Calculated properties

We ran DFT (r2SCAN) on a randomly mixed alloy of Co2MnGe0.5Ga0.5 [Fm-3m] and found that its average magnitude of the local Co spin moment (atomic spheres) is 0.94 μ_B, its average magnitude of the local Mn spin moment (atomic spheres) is 3.05 μ_B, its average magnitude of the local Ga spin moment (atomic spheres) is 0.07 μ_B and its average magnitude of the local Ge spin moment (atomic spheres) is 0.05 μ_B.
When a randomly mixed alloy of Nb0.75Mn0.25NiP [Pnma] is calculated with DFT (r2SCAN), the average magnitude of the local Mn spin moment (atomic spheres) is 3.59 μ_B.